DFT results

ZrFeCo2 in R-3m
functional: r2SCAN
d ln μ/d ln V of the magnetic moment μ: 1.21
hydrostatic bulk modulus: 153 GPa

Pd$_{4}$Se in P$\bar{4}$2$_{1}$c
functional: PET-OMAD-S (machine-learned potential)
lowest optical-branch frequency at the BZ center (negative for an imaginary mode): 59.29 cm-1

Co$_{2}$RhSb$_{3}$ in P6$_{3}$/mmc
functional: PBEsol
net spin moment: 0.0 μ_B/atom

GeO$_{2}$(100) (P4$_{2}$/mnm) deposited on ScTaO$_{4}$(110) (P2/c)
functional: r²SCAN+rVV10
work of interfacial separation: 1.47 J m⁻²
shortest distance across the interface: 1.87 angstrom
interface dipole: 1.98 eV

CmCuZnP$_{2}$ in P3m1
functional: HSE06
calculated band gap in one spin channel: 1.17 eV

CuPt$_{5}$Sc$_{4}$ in P4/mmm
functional: r2SCAN
cell volume per atom: 17 Å^3/atom

CaCr$_{2}$O$_{8}$Y in F222
functional: HSE06
magnitude of the largest Cr magnetic moment within atomic spheres: 0.77 μB

P-3m1 Ag2F(01-11) on Ibam Ba2ZnSb2(110)
functional: r²SCAN+rVV10
shortest distance across the interface: 2.42 angstrom
interface dipole: 2.28 eV

SrRhAs in P63/mmc, (11-20) surface, 4.2 Å film
functional: r²SCAN+SOC
density of states N(E) averaged over approximately E$_{F}$ ± 0.2 eV: 0.634 states/eV per atom

Al$_{8}$MgSr$_{3}$ in R3m
functional: LDA
remark: doubtful
density of states N(E) averaged over approximately E$_{F}$ ± 0.4 eV: 0.564 states/eV per atom

Mo$_{3}$PtRh$_{6}$ in P2$_{1}$/m
functional: r2SCAN
average Mo Bader charge: 0.86 e
average Rh Bader charge: -0.35 e
average Pt Bader charge: -0.46 e

Al$_{3}$IrLa in I4mm
functional: r2SCAN
Al 3p electron count per atom (filled states): 2.1
occupied Al 3p band center relative to the Fermi level: -3.01 eV

Co$_{4}$HfTa in F$\bar{4}$3m
functional: r2SCAN
Hf-site V$_{zz}$: 0.00 ×10²¹ V/m²
Ta-site V$_{zz}$: 0.00 ×10²¹ V/m²
Co-site V$_{zz}$: -3.88 ×10²¹ V/m²
EFG asymmetry (Co): 0.00
magnitude of the Co quadrupole coupling constant: 39.4 MHz
highest nuclear quadrupole resonance frequency of cobalt: 8.45 MHz

AgFO$_{3}$S in P2$_{1}$, fluorine self-interstitial, in the growth that favours it most
functional: r²SCAN with HSE06 band edges
remark: further charges may be stable
E$_{form}$ at the VBM (q = 0): 0.47 eV
E$_{form}$ at the VBM (q = -1): 2.61 eV

CH$_{5}$ClN$_{6}$ in P2$_{1}$/c
functional: r²SCAN+rVV10
C-site V$_{zz}$: -1.31 ×10²¹ V/m²
EFG asymmetry (C): 0.72
Cl-site V$_{zz}$: -3.25 ×10²¹ V/m²
EFG asymmetry (Cl): 0.61
magnitude of the Cl quadrupole coupling constant: 6.42 MHz
highest nuclear quadrupole resonance frequency of chlorine: 3.41 MHz

GeO2 in I4/m
functional: r2SCAN
energy spacing of the two uppermost valence bands: 0.01 eV